Calculated properties

Interstitial As in BiAsO4 in P21/c was studied in r2SCAN with HSE06 band edges, where its no. of unpaired electrons for defect charge +5 equals 0.00, its no. of unpaired electrons for defect charge +3 equals 0.00, its no. of unpaired electrons for defect charge +1 equals 0.00, its no. of unpaired electrons for defect charge 0 equals 1 and its no. of unpaired electrons for defect charge -1 equals 0.00.
Silicon on the phosphorus site in γ-manganese tetraphosphide (site 4a at 0.03 0.42 0.76) was studied in r2SCAN with HSE06 band edges, where its no. of unpaired electrons for defect charge 0 equals 1 and its no. of unpaired electrons for defect charge -1 equals 0.00.
Chlorine on the oxygen site in Ti3Sn7O20 in Cmmm, orthorhombic (site 8o at 0.2 0 0.3) was studied in r2SCAN with HSE06 band edges (remark: further charges may be stable), where its no. of unpaired electrons for defect charge +1 equals 0.00 and its no. of unpaired electrons for defect charge 0 equals 1.
Within r2SCAN+rVV10 with HSE06 band edges, antisite silver on the indium sublattice in ordered AgInSe0.5S1.5 in C2, monoclinic (remark: further charges may be stable) is found to have a no. of unpaired electrons for defect charge 0 of 2, a no. of unpaired electrons for defect charge -1 of 1 and a no. of unpaired electrons for defect charge -2 of 0.00.
Magnesium on the yttrium site in Sr6Y2Ga4O15 in C2, monoclinic was studied in r2SCAN with HSE06 band edges, where its no. of unpaired electrons for defect charge +1 equals 0.00, its no. of unpaired electrons for defect charge 0 equals 1 and its no. of unpaired electrons for defect charge -1 equals 0.00.
Within r2SCAN+rVV10 with HSE06 band edges, hydrogen in an interstitial position in Ta3SBr7 in Cm, monoclinic is found to have a no. of unpaired electrons for defect charge +1 of 0.00, a no. of unpaired electrons for defect charge 0 of 1 and a no. of unpaired electrons for defect charge -1 of 0.00.
Within r2SCAN with HSE06 band edges, a titanium vacancy defect in strontium titanate (SrTiO3) in Imma, orthorhombic (remark: further charges may be stable; By its imaginary polar vibration the perfect crystal would distort at 0 K, and these numbers are for the undistorted form) is found to have a no. of unpaired electrons for defect charge +2 of 0.00, a no. of unpaired electrons for defect charge +1 of 1 and a no. of unpaired electrons for defect charge -4 of 0.00.
F on O's site in Sr2GaTaO6 in I4/m (site 8h at 0.22 0.28 0) was studied in r2SCAN with HSE06 band edges (remark: further charges may be stable), where its no. of unpaired electrons for defect charge +1 equals 0.00 and its no. of unpaired electrons for defect charge 0 equals 1.